Simulation summary

At the r²SCAN shifted to the HSE06 gap level, Cs3TeF8 [I-42m] shows a theoretical excess of the optical onset over the energy gap of 0.09 eV, a lowest photon energy with direct absorption coefficient α_dir ≥ 10 μm⁻¹ of 1.51 eV, an α_direct at λ = 589 nm of 0.00 per μm and a η_max of an ideal 0.5 μm thick solar cell (direct transitions only) of 6.5 %.